Computed values

| Formula | Symmetry | Method | Result |
|---|---|---|---|
| Y2CoAu | P4/mmm | r²SCAN | partial DOS of Y 4d states at EF per eV and Y atom 0.50; partial DOS of Co 3d states at EF per eV and Co atom 0.27; partial DOS of Au 5d states at EF per eV and Au atom 0.060 |
| intermetallic ZrRh4Zn3 | R-3m | r²SCAN | partial DOS of Zr 4d states at EF per eV and Zr atom 0.27; partial DOS of Rh 4d states at EF per eV and Rh atom 0.54; partial DOS of Zn 3d states at EF per eV and Zn atom 0.014 |
| Sc2CH2 | P-3m1 | r²SCAN | partial DOS of Sc 3d states at EF per eV and Sc atom 0.21; partial DOS of C 2p states at EF per eV and C atom 0.034; partial DOS of H 1s states at EF per eV and H atom 0.012 |
| Y5CTe5 | C2/m | r2SCAN+rVV10 | partial DOS of Y 4d states at EF per eV and Y atom 0.50; partial DOS of C 2p states at EF per eV and C atom 0.042; partial DOS of Te 5s states at EF per eV and Te atom 0.002; partial DOS of Te 5p states at EF per eV and Te atom 0.043 |
| Co2SbTe3 | Pm | r²SCAN | partial DOS of Co 3d states at EF per eV and Co atom 0.42; partial DOS of Sb 5s states at EF per eV and Sb atom 0.059; partial DOS of Sb 5p states at EF per eV and Sb atom 0.17; partial DOS of Te 5s states at EF per eV and Te atom 0.028; partial DOS of Te 5p states at EF per eV and Te atom 0.23 |
| intermetallic CaNi2CuGa4 | R-3m | r²SCAN | partial DOS of Ca 3d states at EF per eV and Ca atom 0.32; partial DOS of Ni 3d states at EF per eV and Ni atom 0.48; partial DOS of Cu 3d states at EF per eV and Cu atom 0.12; partial DOS of Ga 4s states at EF per eV and Ga atom 0.042; partial DOS of Ga 4p states at EF per eV and Ga atom 0.34 |
| Y4SbAsTe2 | P2/m | r2SCAN+rVV10 | partial DOS of Y 4d states at EF per eV and Y atom 0.67; partial DOS of Sb 5s states at EF per eV and Sb atom 0.004; partial DOS of Sb 5p states at EF per eV and Sb atom 0.085; partial DOS of As 4s states at EF per eV and As atom 0.006; partial DOS of As 4p states at EF per eV and As atom 0.061; partial DOS of Te 5s states at EF per eV and Te atom 0.004 |
| yttrium palladium arsenide YPd3As2 | P-3m1 | r²SCAN | partial DOS of Y 4d states at EF per eV and Y atom 0.55; partial DOS of Pd 4d states at EF per eV and Pd atom 0.40; partial DOS of As 4s states at EF per eV and As atom 0.052; partial DOS of As 4p states at EF per eV and As atom 0.45 |
| hafnium titanium nitride HfTiN | P3m1 | r²SCAN | partial DOS of Hf 5d states at EF per eV and Hf atom 0.86; partial DOS of Ti 3d states at EF per eV and Ti atom 1.27; partial DOS of N 2p states at EF per eV and N atom 0.13 |
| intermetallic PdPt2Cu9 | P4/mmm | r²SCAN | partial DOS of Pd 4d states at EF per eV and Pd atom 0.17; partial DOS of Pt 5d states at EF per eV and Pt atom 0.25; partial DOS of Cu 3d states at EF per eV and Cu atom 0.18 |
| intermetallic Ni2Ir | C2/m | r²SCAN | partial DOS of Ni 3d states at EF per eV and Ni atom 1.08; partial DOS of Ir 5d states at EF per eV and Ir atom 0.95 |
| calcium rhodium zinc silicide CaRhZnSi2 | I-4m2 | r²SCAN | partial DOS of Ca 3d states at EF per eV and Ca atom 0.40; partial DOS of Rh 4d states at EF per eV and Rh atom 0.83; partial DOS of Zn 3d states at EF per eV and Zn atom 0.026; partial DOS of Si 3p states at EF per eV and Si atom 0.44 |
| intermetallic Pt3Ag7 | Amm2 | r²SCAN | partial DOS of Pt 5d states at EF per eV and Pt atom 0.41; partial DOS of Ag 4d states at EF per eV and Ag atom 0.051 |
| Ag3AsSe4 | P-43m | r2SCAN+rVV10 | partial DOS of Ag 4d states at EF per eV and Ag atom 0.19; partial DOS of As 4s states at EF per eV and As atom 0.057; partial DOS of As 4p states at EF per eV and As atom 0.022; partial DOS of Se 4p states at EF per eV and Se atom 0.45 |
| protactinium platinum beryllium silicide Pa2Pt4BeSi3 | P-4m2 | r²SCAN | partial DOS of Pa 6d states at EF per eV and Pa atom 0.31; partial DOS of Pa 5f states at EF per eV and Pa atom 1.08; partial DOS of Pt 5d states at EF per eV and Pt atom 0.28; partial DOS of Si 3p states at EF per eV and Si atom 0.21 |
| calcium cobalt nickel arsenide Ca2CoNi3As4 | P-4m2 | r²SCAN | partial DOS of Ca 3d states at EF per eV and Ca atom 0.23; partial DOS of Co 3d states at EF per eV and Co atom 0.83; partial DOS of Ni 3d states at EF per eV and Ni atom 0.43; partial DOS of As 4s states at EF per eV and As atom 0.039; partial DOS of As 4p states at EF per eV and As atom 0.31 |
| intermetallic MnRh2Al3 | P4/mmm | r²SCAN | partial DOS of Mn 3d states at EF per eV and Mn atom 0.53; partial DOS of Rh 4d states at EF per eV and Rh atom 0.18; partial DOS of Al 3p states at EF per eV and Al atom 0.13 |
| intermetallic La3Zn2In2 | C2/m | r²SCAN | partial DOS of La 5d states at EF per eV and La atom 1.26; partial DOS of La 4f states at EF per eV and La atom 0.092; partial DOS of Zn 3d states at EF per eV and Zn atom 0.013; partial DOS of In 5s states at EF per eV and In atom 0.023; partial DOS of In 5p states at EF per eV and In atom 0.56 |
| Y2PdZn | P4/mmm | r²SCAN | partial DOS of Y 4d states at EF per eV and Y atom 0.72; partial DOS of Pd 4d states at EF per eV and Pd atom 0.15; partial DOS of Zn 3d states at EF per eV and Zn atom 0.013 |
| intermetallic Sc2TiNi2 | P4/mbm | r²SCAN | partial DOS of Sc 3d states at EF per eV and Sc atom 1.03; partial DOS of Ti 3d states at EF per eV and Ti atom 1.17; partial DOS of Ni 3d states at EF per eV and Ni atom 0.41 |
| intermetallic HfPd2Al5 | I4/mmm | r²SCAN | partial DOS of Hf 5d states at EF per eV and Hf atom 0.25; partial DOS of Pd 4d states at EF per eV and Pd atom 0.17; partial DOS of Al 3p states at EF per eV and Al atom 0.13 |
| HfTa8Nb2 | C2/m | r²SCAN | partial DOS of Hf 5d states at EF per eV and Hf atom 1.23; partial DOS of Ta 5d states at EF per eV and Ta atom 1.12; partial DOS of Nb 4d states at EF per eV and Nb atom 1.12 |
| intermetallic Y3Ag3Zn2 | P-62m | r²SCAN | partial DOS of Y 4d states at EF per eV and Y atom 1.66; partial DOS of Ag 4d states at EF per eV and Ag atom 0.052; partial DOS of Zn 3d states at EF per eV and Zn atom 0.020 |
| intermetallic ScCoAl2 | Cmcm | r²SCAN | partial DOS of Sc 3d states at EF per eV and Sc atom 0.79; partial DOS of Co 3d states at EF per eV and Co atom 0.88; partial DOS of Al 3p states at EF per eV and Al atom 0.40 |
| intermetallic Zr3Ti4 | P63/m | r²SCAN | partial DOS of Zr 4d states at EF per eV and Zr atom 0.68; partial DOS of Ti 3d states at EF per eV and Ti atom 0.94 |
| ScPTe | Pmmn | r2SCAN+rVV10 | partial DOS of Sc 3d states at EF per eV and Sc atom 0.32; partial DOS of P 3p states at EF per eV and P atom 0.19; partial DOS of Te 5s states at EF per eV and Te atom 0.005; partial DOS of Te 5p states at EF per eV and Te atom 0.43 |
| Mo4SiB | P4/mcc | r²SCAN | partial DOS of Mo 4d states at EF per eV and Mo atom 0.89; partial DOS of Si 3p states at EF per eV and Si atom 0.11; partial DOS of B 2p states at EF per eV and B atom 0.11 |
| Y2Ir | Pnma | r²SCAN | partial DOS of Y 4d states at EF per eV and Y atom 1.11; partial DOS of Ir 5d states at EF per eV and Ir atom 0.24 |
| TiCo4Rh | F-43m | r²SCAN | partial DOS of Ti 3d states at EF per eV and Ti atom 0.84; partial DOS of Co 3d states at EF per eV and Co atom 0.64; partial DOS of Rh 4d states at EF per eV and Rh atom 0.38 |
| strontium zinc tin germanide SrZn2SnGe | I4mm | r²SCAN | partial DOS of Sr 4d states at EF per eV and Sr atom 0.17; partial DOS of Zn 3d states at EF per eV and Zn atom 0.008; partial DOS of Sn 5s states at EF per eV and Sn atom 0.028; partial DOS of Sn 5p states at EF per eV and Sn atom 0.25; partial DOS of Ge 4s states at EF per eV and Ge atom 0.039; partial DOS of Ge 4p states at EF per eV and Ge atom 0.20 |
| RuIn2 | P4/mmm | r²SCAN | partial DOS of Ru 4d states at EF per eV and Ru atom 0.76; partial DOS of In 5s states at EF per eV and In atom 0.015; partial DOS of In 5p states at EF per eV and In atom 0.21 |
| Th3CmO8 | R-3m | r²SCAN | partial DOS of Th 6d states at EF per eV and Th atom 0.007; partial DOS of Th 5f states at EF per eV and Th atom 0.010; Cm-6d N(EF) in states per eV per Cm atom 0.028; Cm-5f N(EF) in states per eV per Cm atom 0.65; partial DOS of O 2p states at EF per eV and O atom 0.12 |